Simulation summary

rhombohedral Ca$_{3}$N$_{2}$ (R-3c, #167), substitutional C impurity at the N site (C$_{N}$), in the growth that favours it most | r2SCAN with HSE06 band edges | defect formation energy ΔH$_{D}$,q (q = +1, E$_{F}$ = E$_{V}$): 2.51 eV | defect formation energy ΔH$_{D}$,q (q = 0, E$_{F}$ = E$_{V}$): 3.62 eV | defect formation energy ΔH$_{D}$,q (q = -1, E$_{F}$ = E$_{V}$): 5.10 eV
Pt2Ni3Al5 (P2/m), -2.4% uniaxial strain along [001] | PBEsol | volume per atom: 12.8 Å³/atom